Computed values

Formula	Space group	Method	Result
Ta2Ir2InSb	I-42d	r2SCAN meta-GGA	hole Frohlich coupling 0.301; hole polaron binding 8.1 meV; hole polaron mass 0.47 m_e; mean longitudinal polar phonon 27 meV
tetragonal SnInAgTe4	I-4	r2SCAN+rVV10 and r2SCAN	hole Frohlich coupling 0.354; hole polaron binding 5.9 meV; hole polaron mass 0.39 m_e; mean longitudinal polar phonon 17 meV
monoclinic AlGaSe3	Cc	r2SCAN+rVV10 and r2SCAN	hole Frohlich coupling 1.17; hole polaron binding 38 meV; mean longitudinal polar phonon 30 meV
Bi2In4S9	P-3c1	r2SCAN meta-GGA	hole Frohlich coupling 1.65; hole polaron binding 57 meV; hole polaron mass 1.8 m_e; mean longitudinal polar phonon 34 meV
rhombohedral TiK2Si3O9	R3	r2SCAN meta-GGA	hole Frohlich coupling 11.4; mean longitudinal polar phonon 63 meV
triclinic NbTeS4	P-1	r2SCAN+rVV10 and r2SCAN	hole Frohlich coupling 0.619; hole polaron binding 13 meV; hole polaron mass 1.6 m_e; mean longitudinal polar phonon 22 meV
orthorhombic ZnHoCsTe3	Cmcm	r2SCAN+rVV10 and r2SCAN	hole Frohlich coupling 1.59; hole polaron binding 27 meV; hole polaron mass 0.58 m_e; mean longitudinal polar phonon 17 meV